- Mg4W2O9 in C2/c: r2SCAN+U Nv at 300 K 2.8e+20 cm^-3, ΔE to next VB (same spin) 0.00 eV, splitting between the highest spin-up and highest spin-down valence states 2.67 eV
- Al3NAs2 in I-4m2, at 16 GPa: PET-OMat-S+D3(BJ) (machine-learned potential) mean phonon thermal conductivity κph at a temperature of 300 K 8.496 W/m-K, lattice thermal conductivity κ⊥ (normal to c) at 300 K 10.88 W/m-K, mean κ_lat of the monoisotopic crystal at T = 300 K 8.497 W/m-K
- YbNi4Au in F-43m: DFT (PBEsol) lowest Γ-point phonon frequency excluding acoustic modes (imaginary reported as negative) 104.9 cm-1
- D019 MoIr3, Co substitutional on Ir (CoIr), 1 in 18: r2SCAN meta-GGA ΔE_sub 0.73 eV
- UNi4Sn in F-43m: r2SCAN meta-GGA (remark: doubtful: it includes the strain energy of another functional's geometry) ΔEf -0.17 eV per atom
- BiAl2SbO8 in Cmmm: r2SCAN shifted to the HSE06 gap calculated offset of the absorption onset above the band gap 0.69 eV, threshold energy for direct absorption of 10 per micrometer 3.74 eV, α at 589 nm (direct transitions only) 0.00 per μm, ideal solar cell efficiency η (thickness L = 0.5 μm, direct absorption) 5.1 %
- In2S5 in Cc: r2SCAN+rVV10 and r2SCAN (remark: signs depend on the cell's orientation) piezoelectric constant d31 41.3 pC/N, piezoelectric constant d32 74.5 pC/N, piezoelectric constant d33 -136 pC/N, piezoelectric constant d35 -69.0 pC/N
- MgZn3Se4 in P-43m, electrons: r2SCAN with spin–orbit coupling Seebeck coefficient at 600 K and a carrier concentration of 1e+18 cm⁻³ -342 μV K⁻¹, Seebeck coefficient at 600 K and a carrier concentration of 1e+19 cm⁻³ -160 μV K⁻¹, Seebeck coefficient at 600 K and a carrier concentration of 1e+20 cm⁻³ -49 μV K⁻¹